Computed values

## squaric acid (C4H2O4)
HSE06 results
calculated energy gap: 4.11 eV

## Ti3W2ReSi12 (titanium tungsten rhenium silicide) [C222, no. 21]
r2SCAN results
ΔE_f: -0.42 eV/atom

## Rb2AuF (rubidium gold fluoride) [Cmcm, no. 63]
WC results
lowest optical phonon frequency at Γ (imaginary shown as negative): -62.32 1/cm

## Pb(PF6)2 [P-4m2]
r²SCAN+rVV10 results
area-normalized exfoliation energy: 9.4 meV/Å^2
E_exfol/atom: 18 meV per atom
monolayer ionization energy: 10.51 eV

## Be2MoO4 (beryllium molybdenum oxide) [Pnma, no. 62], temperature: 300
Boltzmann equation in r²SCAN results
remark: without scattering by spins
Tr(κ_L)/3 (r2SCAN, T = 300 K): 5.3 W/m-K

## zinc-blende gallium phosphide [F-43m, no. 216], vacant P site (Va_P)
r²SCAN with HSE06 band edges results
remark: further charges may be stable
free-to-bound emission linewidth at 300 K (hole capture in charge state 0): 0.34 eV

## Y-Fe-Ga compound Y2FeGa8 [P4/mmm, no. 123]
r²SCAN + SOC results
m_L(Fe) with spins along the a direction: 0.058 μB

## CrB(111)/GaP(110)
r²SCAN+rVV10 results
remark: this method failed a lab check: work of separation
work of separation per unit area: 1.95 J/m2